At the MACE-MPA-0 (machine-learned potential) level, GaAlNP (space group R3m, no. 160) shows a unit cell volume (hexagonal axes, 12 atoms) of 190.7 Å³.